Calculated properties

Sr2AgZn in Pm was studied in PET-MAD-S 1.6 (machine-learned potential), where its unit cell volume equals 125.4 Å³ and its number of atoms in the cell equals 4.
Within r²SCAN, Y2Rh6C in Fm-3m is found to have a unit cell volume of 539.3 Å³ and a number of formula units Z of 4.
La₂Zn₃Al intermetallic in Fmmm was studied in r²SCAN, where its cell volume V equals 1135 Å³, its number of formula units Z equals 8 and its volume per atom equals 23.64 Å³.
Within GGA-PBEsol, Al₄AsN₃ in P-43m is found to have a volume of the unit cell of 104.2 Å³, a number of formula units Z of 1 and a volume per atom of 13.03 Å³.
Within GGA-PBEsol, Sn5C in P-6m2 is found to have a unit cell volume (Z = 2) of 335.4 Å³.
Al₄As₃In₃P₄ in R3m was studied in GFN1-xTB (tight binding), where its volume of the conventional unit cell (hexagonal axes) equals 993.0 Å³ and its number of atoms in the cell equals 42.
AuO2F6 in P-1 was studied in r2SCAN+D3(BJ) (remark: doubtful: two programs disagree under rev-vdW-DF2), where its volume of the conventional unit cell equals 112.7 Å³ and its number of atoms in the cell equals 9.
Within r2SCAN+rVV10, hafnium selenide (HfSe) in P6₃/mmc is found to have a volume of the unit cell of 77.96 Å³ and a number of formula units Z of 2.
C15 Mn₂U was studied in r²SCAN (remark: doubtful), where its unit cell volume (24 atoms) equals 390.4 Å³ and its volume per atom equals 16.27 Å³.
Within LDA, Pu2Pt2Pb in P4/mbm is found to have a unit-cell volume of 214.0 Å³ and a number of atoms in the cell of 10.
Within GGA-PBEsol, yttrium carbide (YC₆) in R-3m is found to have a cell volume V (hexagonal axes) of 212.1 Å³, a number of atoms in the cell of 21 and a volume per atom of 10.10 Å³.
Within rSCAN, GeSi₂Ti₂Zr in Cmmm is found to have a unit cell volume of 194.4 Å³ and a number of atoms in the cell of 12.
lithium oxide (LiO) in P4₂/mnm was studied in MACE-MPA-0+D3(BJ) (machine-learned potential), where its unit cell volume equals 78.03 Å³ and its number of atoms in the cell equals 8.
Within r²SCAN, chromium fluoride (CrF₂) in P2₁/c is found to have a unit cell volume (6 atoms) of 77.73 Å³.
titanium platinum antimonide (Ti₃Pt₄Sb₄) in I-42m was studied in r²SCAN, where its unit-cell volume equals 469.3 Å³ and its number of atoms in the cell equals 22.
BiSb₃Se₄Te₂ in Pm was studied in r2SCAN+D3(BJ), where its cell volume V (10 atoms) equals 294.6 Å³ and its volume per atom equals 29.46 Å³.
niobium rhenium oxide (NbReO₆) in P4 was studied in r2SCAN+rVV10, where its volume of the unit cell (8 atoms) equals 109.2 Å³.
Within r²SCAN, Ti₅NbZn₂ intermetallic in I4/mmm is found to have a unit cell volume (16 atoms) of 263.8 Å³ and a volume per atom of 16.49 Å³.
trigonal Se in P3221 was studied in MACE-MPA-0+D3(BJ) (machine-learned potential), where its unit cell volume (3 atoms) equals 86.15 Å³.
Sr₂PdGa₃ intermetallic in P-6m2 was studied in MS-PBEl, where its unit-cell volume equals 154.6 Å³ and its number of formula units Z equals 1.
Within MACE-MPA-0 (machine-learned potential), lanthanum yttrium nitride (LaYN₂) in P4/mmm is found to have a volume of the conventional unit cell of 67.62 Å³ and a number of atoms in the cell of 4.
Within GGA-PBEsol, ScNiAl₅ intermetallic in P4/mmm is found to have a cell volume of 111.6 Å³ and a number of formula units Z of 1.
Within r²SCAN, lanthanum nickel silicide (LaNi₂Si₂) in I4/mmm is found to have a unit cell volume (Z = 2) of 162.8 Å³.
tantalum titanium molybdenum phosphide (TaTiMo₂P₄) in Pmm2 was studied in mBEEF, where its cell volume V (Z = 1) equals 117.2 Å³.